First-principles data

Within r²SCAN, tetragonal TlBC4N4 (I4_1/a, tetragonal) is found to have a Tl 6s orbital occupancy per atom of 2.0, an occupied Tl 6s band center relative to the valence band maximum of -1.33 eV, a Tl 6p orbital occupancy per atom of 0.4, an occupied Tl 6p band center relative to the valence band maximum of -2.55 eV, a B 2p orbital occupancy per atom of 2.3 and an occupied B 2p band center relative to the valence band maximum of -5.64 eV.
monoclinic Ti2Rh2SbAs (Pm, monoclinic) was studied in r²SCAN, where its effective hole mass parallel to b equals 0.78 m_0, its valence-band hole effective mass at an angle of 10° to the reciprocal axis a* equals 0.88 m_0 and its hole eff. mass (10° from c) equals 1.1 m_0.
Within r²SCAN with spin–orbit coupling, monoclinic C6H6LiNO4 (P2_1/c, monoclinic) is found to have a valence-band spin splitting of 0.00 meV, an α (VB spin splitting) of 0.00 eV Å, a conduction band spin-splitting energy of 0.00 meV and a k-linear conduction-band spin-splitting coefficient of 0.00 eV Å.
Within PBE0, a complex of an interstitial F atom and N replacing O in alpha-quartz SiO2 (remark: N_O–F_i can rearrange into a lower defect; F_i can rearrange into a lower defect) is found to have an E_bind ((N_O–F_i)⁺¹ formed from N_O⁺¹ + F_i⁰, positive means attraction) of 3.06 eV, an E_bind ((N_O–F_i)⁰ formed from N_O⁰ + F_i⁰, positive means attraction) of 2.69 eV, an E_bind ((N_O–F_i)⁻¹ formed from N_O⁰ + F_i⁻¹, positive means attraction) of 0.22 eV and an E_bind ((N_O–F_i)⁻² formed from N_O⁻¹ + F_i⁻¹, positive means attraction) of -1.09 eV.
tetragonal Ir4CuGa3 (I4/mmm, tetragonal) was studied in PBEsol, where its density of states within about 0.2 eV of the Fermi energy equals 0.318 states/eV per atom, its Voigt–Reuss–Hill shear modulus equals 99.86 GPa, its Hill-averaged Young's modulus equals 264.8 GPa, its c11 equals 402.2 GPa, its c12 equals 156.1 GPa and its c13 equals 201.8 GPa.
Ir(001) on Y2O3(110) (bixbyite structure) was studied in r²SCAN+rVV10 (remark: this method failed a lab check: a work of adhesion's change between two substrates), where its separation work equals 2.06 J/m^2, its adhesion energy Wad (capped at twice the metal's surface energy) equals 2.06 J/m^2 and its contact angle equals 115 degrees.
Cu (001) deposited on wolframite-type ZnWO4 (010) was studied in r²SCAN+rVV10, where its interfacial distance equals 1.95 angstrom.
Within r²SCAN, AgAl3P2Te2 (P-4m2) is found to have a ρ of 4.166 g cm⁻³, an average nearest-neighbor distance of 2.504 angstrom, an a-axis lattice constant of 4.053 angstrom, a c of 12.28 angstrom and a P-site bond length averaged over the 4 nearest neighbours of 2.412 angstrom.